Computed values

crystal & symmetry & functional & unit cell volume [Å³] & number of formula units Z \\
\hline
CsLiSeO4 & F-43m & WC & 555.7 & 4 \\